Calculated properties

| compound | symmetry | functional | remark | M_tot per f.u. [μ_B] |
|---|---|---|---|---|
| Gd3SbO7 | #63 | r2SCAN | - | 0.00 |
| M'-YTaO4 | P2/c | r2SCAN | - | 0.00 |
| TlCr(SO4)2 | #164 | r2SCAN | - | 0.00 |
| Mn3Ni2N (manganese nickel nitride) | #213 | r2SCAN | - | 4.87 |
| Mg2Si (magnesium silicide) | #65 | PBE | - | 0.00 |
| shandite-type Ni3Pb2Se2 | - | PBE | - | 0.00 |
| Zr4NbGe3 (zirconium niobium germanide) | #140 | r2SCAN | - | 0.00 |
| Rb2PtH4 | P42/mnm | r2SCAN | - | 0.00 |
| MnPt3Ge (manganese platinum germanide) | #2 | r2SCAN | - | 0.00 |
| TiCuAgF8 (titanium copper silver fluoride) | #156 | rSCAN | another spin order may be lower | 1.00 |
| WTc2Ru5 intermetallic | #38 | r2SCAN | - | 0.00 |
| Tm3PbB | Pm-3m | PBEsol | another spin order may be lower | 4.76 |